Computed values

L12 AgPt3 (space group Pm-3m) / PBEsol / compression modulus 241 GPa
rhombohedral Sc₂Hf₃C₄P (space group R3m, #160) / MACE-MPA-0 (machine-learned potential) / compression modulus 182 GPa